First-principles data

PtPdNaO4 (#74)
functional: r2SCAN
energy separation to the next valence band of the same spin: 0.00 eV